DFT results

Formula & Space group & Method & Distance to the convex hull [meV per atom] & E$_{coh}$ [eV/atom] & Density of states at the Fermi energy [per eV per atom] & Bare Sommerfeld coefficient [mJ/(mol K²)] & Density [g/cm^3] \\
\hline
CaCuMg$_3$ & Cmmm & r2SCAN & 28 & 2.32 & 0.45 & 5.30 & 2.55 \\